Simulation summary

C11H12OS2 in P-1; r2SCAN+rVV10; incompressibility: 11 GPa
jeremejevite (Al₆(BO₃)₅F₃), temperature: 600 K; r2SCAN; lattice heat conductivity: 7.1 W/(m·K); phonon thermal conductivity of the isotopically pure crystal: 7.2 W/(m·K); κ_L at 100 nm grain size: 5.7 W/(m·K); thermal diffusivity due to phonons: 1.9 mm²/s; isochoric heat capacity per unit volume: 3.84 MJ/(m³ K); specific-heat-weighted anharmonic phonon linewidth in percent of frequency: 1.4
Zr₄MnCu₃ in P4/mmm; r2SCAN; PDOS(E_F) of zirconium 4d orbitals per eV per atom of Zr: 0.71; PDOS(E_F) of manganese 3d orbitals per eV per atom of Mn: 0.61; PDOS(E_F) of copper 3d orbitals per eV per atom of Cu: 0.11
La₆SbBr₈ in R-3; r2SCAN+rVV10; calculated band-gap energy: 0.00 eV
a-Se-Sb-Te (23 at.% Sb and 19 at.% Te, balance Se); r2SCAN+rVV10; density (d): 5.205 g cm⁻³; avg. bond length: 2.632 angstrom; ΔE_form: -0.062 eV atom⁻¹
F in R-3m, at 2 GPa; DD-RSH-CAM; calculated band-gap energy: 12.98 eV
MnRhPtAl in F-43m, same cell size and shape as MnCoPtAl; MACE-MPA-0 (machine-learned potential); lowest optical-branch frequency at the BZ center (negative for an imaginary mode): 165.4 cm⁻¹
V₂Nb₂MoWP₆ in R3; LAK (remark: doubtful: it includes the strain energy of another functional's geometry); energy relative to the composition-weighted average of VNbMoP₃ and VNbWP₃ in their R3 forms: -0.409 meV atom⁻¹
RuIrCuSi in F-43m; r2SCAN; G: 116 GPa; modulus of elasticity: 306 GPa; negative ratio of transverse to axial strain: 0.32; theoretical density: 12.7 g cm⁻³; bulk modulus B: 277 GPa; A_U: 0.06
a-WO₃, antimony substitutional on tungsten, site-averaged; HSE06 (remark: this method failed its lab check; a learned potential made the glass); (-/3-) level relative to the valence band maximum: 2.96 eV; (-/3-) level's depth below the conduction band minimum: 0.81 eV
Ba₂IrCu in R3m, -0.75% equibiaxial strain in (0001); HSE06; calculated band-gap energy: 0.00 eV
AgAl4 in I4/mmm; PET-OMAD-S (machine-learned potential); formation enthalpy: -0.03 eV atom⁻¹
NaGaCr₂O₈ in C2/m; r2SCAN (remark: without LO-TO splitting); top zone-centre optical mode: 1048 cm⁻¹
Ti3MoB4 in R-3m; PET-OMat-S (machine-learned potential); lowest optical-branch frequency at the BZ center (negative for an imaginary mode): 146.4 cm⁻¹
Sc₂FeGeC in P4/mmm; r2SCAN; PDOS(E_F) of scandium 3d orbitals per eV per atom of Sc: 0.34; PDOS(E_F) of iron 3d orbitals per eV per atom of Fe: 0.38; PDOS(E_F) of germanium 4s orbitals per eV per atom of Ge: 0.017; PDOS(E_F) of germanium 4p orbitals per eV per atom of Ge: 0.21; PDOS(E_F) of carbon 2p orbitals per eV per atom of C: 0.090
YMgRhAg in F-43m; r2SCAN; formation enthalpy: -0.45 eV atom⁻¹